## Ca₂MnO₃ (P3̄m1, #164)
r2SCAN results
V/N: 12.7 Å³/atom

## Sc4Sb2PSe (P4/mmm)
HISS results
V/N: 22.4 Å³/atom

## RbScGeCl₆ (P312, #149), -2.25% biaxial strain in the (10-10) plane
r2SCAN results
V/N: 30.9 Å³/atom

## YIrB (P6₃mc, #186)
r2SCAN results
V/N: 16.6 Å³/atom

## ordered Mg₀.₅Cd₀.₅S₀.₅Se₀.₅ (P3m1, #156)
LDA results
V/N: 25.1 Å³/atom

## ordered Sn₀.₅Ge₀.₅Pb₂ (P3̄m1, #164), at 1 GPa
r2SCAN results
V/N: 36.3 Å³/atom

## Li₂BaP₂ (I4/mmm, #139)
LDA results
V/N: 18.8 Å³/atom

## GaAlGeO₅ (P2₁/c, #14)
r2SCAN results
V/N: 9.1 Å³/atom